We ran r2SCAN+rVV10 on Ac2PoO2 (I4/mmm) and found that its theoretical density is 9.21 g/cc, its formation energy with respect to competing phases is -252 meV per atom and its cohesive energy is 6.39 eV per atom. When CrBe2 (P6_3/mmc, No. 194) is calculated with r²SCAN, the theoretical density is 4.09 g/cc and the cohesive energy is 3.96 eV per atom. In experiments on CrBe2 (P63/mmc), the density is 4.245 g/cm³ (X-ray density). When Ni3Bi5S2 (P-3m1, No. 164) is calculated with r²SCAN, the theoretical density is 9.56 g/cc, the formation energy with respect to competing phases is 140 meV per atom, the cohesive energy is 3.21 eV per atom and the Fermi-level density of states is 0.48 per eV per atom. When Al3B4N (R3m) is calculated with r²SCAN, the theoretical density is 3.14 g/cc, the formation energy with respect to competing phases is 168 meV per atom, the cohesive energy is 5.33 eV per atom and the Fermi-level density of states is 0.12 per eV per atom. When Nb2VRu (P4/mmm, No. 123) is calculated with GGA-PBE, the theoretical density is 8.88 g/cc, the formation energy with respect to competing phases is 15 meV per atom, the cohesive energy is 6.74 eV per atom and the Fermi-level density of states is 0.60 per eV per atom. We ran r2SCAN+rVV10 on hexagonal antiperovskite Ba3SbN (P63/mmc) and found that its theoretical density is 5.59 g/cc, its formation energy with respect to competing phases is -146 meV per atom and its cohesive energy is 3.99 eV per atom. When Sr3O(CO4) (Pnma, No. 62) is calculated with r²SCAN, the theoretical density is 4.84 g/cc, the formation energy with respect to competing phases is 69 meV per atom and the cohesive energy is 5.64 eV per atom. We ran r2SCAN+rVV10 on Rb5S2Cl (P2_1/c, No. 14) and found that its theoretical density is 3.09 g/cc, its formation energy with respect to competing phases is 32 meV per atom and its cohesive energy is 2.91 eV per atom.